Computed values

crystal	space group	system	functional	remark	result
In3Ga2N3Sb2	Imm2	-	SevenNet-0 (machine-learned potential)	-	lowest ω_opt(Γ) (< 0 if imaginary) 11.93 1/cm
Ba2CaCu2ZnO6	P4/mmm	-	r2SCAN	-	11 component of the elastic stiffness tensor in Voigt notation 195 GPa; 12 component of the elastic stiffness tensor in Voigt notation 84.6 GPa; 13 component of the elastic stiffness tensor in Voigt notation 38.7 GPa; 33 component of the elastic stiffness tensor in Voigt notation 124 GPa; 44 component of the elastic stiffness tensor in Voigt notation 14.2 GPa; 66 component of the elastic stiffness tensor in Voigt notation 70.6 GPa
Zn2GeAsTe2I	Pm	temperature: 300	Boltzmann equation in PET-MAD, on a structure that the potential relaxed and DFT didn't	-	coherence fraction κC/κL at 300 K (MLIP, BTE) 0.91 %; proportion of heat-carrying phonon scattering due to 4-phonon interactions at 300 K (Peierls-Boltzmann equation, machine-learning force field) 12.8 %; thermal-conductivity-weighted median phonon mean free path at 300 K from the BTE with a machine-learning interatomic potential 38.1 nm; a-axis lattice thermal conductivity at 300 K (BTE, machine-learned potential) 3.40 W/mK; κL along b at 300 K (BTE, MLIP) 5.92 W/mK; c-axis lattice thermal conductivity at 300 K from the Boltzmann transport equation with a machine-learned potential 3.48 W/mK
(11-20)-oriented Sc2O surface	P-3m1	4.8 Å thick layer	HSE06	doubtful: it includes the strain energy of another functional's geometry	E_surf 1.21 J/m2
B2 CoGa	Pm-3m	Co 2p XPS peak, reference: CoTe2, in space group 164	r2SCAN	-	binding energy with respect to EF 777.91 eV; XPS chemical shift -0.15 eV; initial-state contribution to the binding energy shift 0.04 eV; final-state contribution to the CLS -0.19 eV
Ni7InSb2	I4/mmm	-	r2SCAN	-	distance between the nearest nickel and antimony atoms 2.52 Å; distance between the nearest nickel and indium atoms 2.61 Å; smallest nickel–nickel separation d_min 2.61 Å
(001)-oriented LaAu surface	Pnma	11.8 Å thick layer	SCAN+rVV10	-	work function φ 2.83 eV
ZrTiTa4O8N4	P-1	(-121) surface	r2SCAN	-	E_surf 1.39 J/m2